First-principles data

## Be3 In2 Te4 (space group I-4m2)
r²SCAN, harmonic, at constant volume results
constant-volume heat capacity at 298 K (r2SCAN, harmonic approximation): 199.8 J/(mol K)

## Pu3 Rb4 Se8 Th1 (space group R-3m)
r²SCAN+rVV10 results
E_hull: 0.0 meV atom⁻¹
atomization energy per atom: 4.49 eV/atom
N(EF): 0.59 per eV per atom
γ_bare: 22.4 mJ/(mol K²)
density ρ: 6.25 g cm⁻³
ΔEf with SOC: -1.817 eV/atom

## wurtzite cadmium telluride (CdTe)
a learned potential, quasi-harmonic to first order, at constant pressure, on a structure that the potential relaxed and DFT didn't results
constant-pressure heat capacity at 300 K from a machine-learning potential: 48.8 J/(mol K)
experiment: CdTe (cubic, F-43m): heat capacity 49.2 J/(mol K) (300 K)

## Ca3MoO6 (space group P21/c)
a learned potential, harmonic, on a structure that the potential relaxed and DFT didn't results
first phononic band gap edge ratio from a machine-learned interatomic potential (upper/lower, 1 when there is no gap): 1.06
zero-point vibrational energy (ZPVE) from a machine-learning interatomic potential: 63.4 meV atom⁻¹
vibrational entropy at 298 K from a machine-learning potential: 199 J/(mol K)

## Ru2 Sc3 Zn1 (space group P4/mmm)
DFT (r2SCAN) results
E_hull: 1 meV atom⁻¹
atomization energy per atom: 4.93 eV/atom
N(EF): 0.63 per eV per atom
γ_bare: 8.88 mJ/(mol K²)
density ρ: 6.52 g cm⁻³

## F5 N1 Sr4 (space group Immm)
DFT (r2SCAN) results
phonon entropy at 50 K: 23 J/(mol K)
phonon entropy at 100 K: 86 J/(mol K)
phonon entropy at 200 K: 205 J/(mol K)
phonon entropy at 298 K: 291 J/(mol K)
phonon entropy at 600 K: 457 J/(mol K)
phonon entropy at 1000 K: 582 J/(mol K)

## Ba2 Ni1 Zn1 (space group Amm2)
r²SCAN+rVV10 results
E_hull: 101 meV atom⁻¹
atomization energy per atom: 2.79 eV/atom
N(EF): 0.68 per eV per atom
γ_bare: 6.40 mJ/(mol K²)
density ρ: 5.08 g cm⁻³

## Co1 In8 Zr2 (space group P4/mmm)
PBEsol+DMFT results
Sommerfeld parameter γ: 12.52 mJ/(mol K²)

## Ga1 La1 Sn1 (space group Cc)
DFT (r2SCAN) results
E_hull: 28 meV atom⁻¹
atomization energy per atom: 4.13 eV/atom
N(EF): 0.06 per eV per atom
γ_bare: 0.45 mJ/(mol K²)
density ρ: 6.75 g cm⁻³
ΔEf with SOC: -0.786 eV/atom

## a-Co73Cr7Zr20
DFT (r2SCAN) results
remark: a learned potential made the glass
vibrational entropy at 300 K: 3.88 k_B per atom
E_ZPE: 33.0 meV atom⁻¹

## Co1 Sc1 Zn1 Zr1 (space group P4mm), +3% shear strain between [001] and [100]
PBEsol+DMFT results
Sommerfeld parameter γ: 14.344 mJ/(mol K²)

## As2 Pt1 Zr6 (space group P-62m)
DFT (r2SCAN) results
E_hull: 23 meV atom⁻¹
atomization energy per atom: 6.03 eV/atom
N(EF): 0.63 per eV per atom
γ_bare: 13.41 mJ/(mol K²)
density ρ: 8.15 g cm⁻³
ΔEf with SOC: -0.969 eV/atom

## NiPt5 (space group P-62m)
DFT (r2SCAN) results
E_hull: 90 meV atom⁻¹
atomization energy per atom: 5.49 eV/atom
N(EF): 1.12 per eV per atom
γ_bare: 15.84 mJ/(mol K²)
density ρ: 19.32 g cm⁻³
ΔEf with SOC: 0.026 eV/atom

## Pd3 V1 (space group P63/mmc)
PBEsol+DMFT results
Sommerfeld parameter γ: 27.704 mJ/(mol K²)

## Au1 Ba2 Cu1 N1 (space group P4/mmm)
r²SCAN+rVV10 results
E_hull: 74 meV atom⁻¹
atomization energy per atom: 3.98 eV/atom
N(EF): 0.59 per eV per atom
γ_bare: 7.00 mJ/(mol K²)
density ρ: 7.64 g cm⁻³
ΔEf with SOC: -0.534 eV/atom

## NbCuGaAl (space group Pmmm)
DFT (r2SCAN) results
E_hull: 29 meV atom⁻¹
atomization energy per atom: 4.55 eV/atom
N(EF): 0.22 per eV per atom
γ_bare: 2.04 mJ/(mol K²)
density ρ: 7.16 g cm⁻³

## Cu (space group Fm-3m)
DFT (r2SCAN) results
E_hull: 0.0 meV atom⁻¹
atomization energy per atom: 3.89 eV/atom
N(EF): 0.28 per eV per atom
γ_bare: 0.67 mJ/(mol K²)
density ρ: 9.22 g cm⁻³
experiment: cohesive energy 3.51 eV per atom (0 K), Sommerfeld coefficient 0.7 mJ/(mol K²) (ac calorimetry), density 8.96 g/cm³ (fc cubic, 293 K)

## mullite-type BiMn2O5
r²SCAN+U results
CV at 50 K: 22.4 J/(mol K)
CV at 100 K: 58.4 J/(mol K)
CV at 200 K: 118.4 J/(mol K)
CV at 298 K: 152.0 J/(mol K)
CV at 600 K: 185.6 J/(mol K)
CV at 1000 K: 194.4 J/(mol K)

## Sr2CuO3 (space group Immm)
PBEsol+DMFT results
Sommerfeld parameter γ: 2.724 mJ/(mol K²)

## hexagonal close-packed ruthenium (Ru)
PBEsol+DMFT results
Sommerfeld parameter γ: 2.222 mJ/(mol K²)
experiment: Sommerfeld coefficient 2.8 mJ/(mol K²) (A3)

## Cs1 Cu1 F5 (space group C2/m), on the lattice of CsAgF5
PBEsol+DMFT results
Sommerfeld parameter γ: 3.185 mJ/(mol K²)

## Co4 Cu1 (space group I4/m)
PBEsol+DMFT results
Sommerfeld parameter γ: 90.60 mJ/(mol K²)

## Ac4 B4 Br5 (space group C2/m)
r²SCAN+rVV10 results
E_hull: 0.0 meV atom⁻¹
atomization energy per atom: 5.19 eV/atom
N(EF): 0.04 per eV per atom
γ_bare: 1.0 mJ/(mol K²)
density ρ: 6.70 g cm⁻³
ΔEf with SOC: -1.485 eV/atom

## In1 Ir2 Sr2 (space group C2/c)
DFT (r2SCAN) results
E_hull: 10 meV atom⁻¹
atomization energy per atom: 4.49 eV/atom
N(EF): 0.53 per eV per atom
γ_bare: 6.30 mJ/(mol K²)
density ρ: 9.01 g cm⁻³
ΔEf with SOC: -0.425 eV/atom

## Pt1 Ti3 (space group Pm-3n)
PBEsol+DMFT results
Sommerfeld parameter γ: 15.672 mJ/(mol K²)

## CSi3 (space group P-3m1)
DFT-PBEsol results
softest optical mode frequency at q = 0 (negative if unstable): 90.80 1/cm
direction-averaged CLTE at 300 K: -2.387 ppm/K
thermodynamic Grüneisen parameter γth at 300 K: -0.344
heat capacity Cp at 300 K: 73.72 J/(mol K)
entropy at 298.15 K: 75.04 J/(mol K)

## Al1 Pd8 Zn2 (space group C2/m)
DFT (r2SCAN) results
E_hull: 33 meV atom⁻¹
atomization energy per atom: 4.05 eV/atom
N(EF): 0.32 per eV per atom
γ_bare: 8.2 mJ/(mol K²)
density ρ: 10.51 g cm⁻³

## Cu1 In4 Ir1 Sr2 (space group Amm2)
DFT (r2SCAN) results
E_hull: 38 meV atom⁻¹
atomization energy per atom: 3.48 eV/atom
N(EF): 0.45 per eV per atom
γ_bare: 8.48 mJ/(mol K²)
density ρ: 7.61 g cm⁻³
ΔEf with SOC: -0.454 eV/atom

## La1 Pd1 Sn3 (space group Cmmm)
DFT (r2SCAN) results
E_hull: 0.0 meV atom⁻¹
atomization energy per atom: 4.26 eV/atom
N(EF): 0.28 per eV per atom
γ_bare: 3.30 mJ/(mol K²)
density ρ: 7.69 g cm⁻³
ΔEf with SOC: -0.698 eV/atom

## Hf1 Pd1 Pt1 Sc1 (space group F-43m)
DFT (r2SCAN) results
E_hull: 85 meV atom⁻¹
atomization energy per atom: 6.02 eV/atom
N(EF): 0.76 per eV per atom
γ_bare: 7.16 mJ/(mol K²)
density ρ: 12.14 g cm⁻³
ΔEf with SOC: -0.977 eV/atom

## Co2 Sn1 Zn1 (space group Fm-3m)
PBEsol+DMFT results
Sommerfeld parameter γ: 14.124 mJ/(mol K²)

## Al1 Ga1 La1 Zn2 (space group Imm2)
DFT (r2SCAN) results
E_hull: 6 meV atom⁻¹
atomization energy per atom: 3.20 eV/atom
N(EF): 0.29 per eV per atom
γ_bare: 3.45 mJ/(mol K²)
density ρ: 6.20 g cm⁻³